DFT results

crystal, symmetry, system, method, remark, result
CsSc5Te8, C2/m, no spin, r2SCAN+rVV10, -, volume 31.7 Å³/atom
"GaAs with 40% GaP, doped with 10^17.9 cm⁻³ Be, grown at 900 °C with anion share 0.4", -, -, r2SCAN, an upper limit, log10 of the compensating charge per cm³ 12
cubic C₇Ge, "P4̄3m, #215", -, r2SCAN meta-GGA, -, energy of mixing from Ge and C in the Fd-3m structure 730.9 meV/atom
tetragonal HTaTi, "P4/nmm, #129", -, r2SCAN meta-GGA, -, net magnetic moment 0.00 μB/atom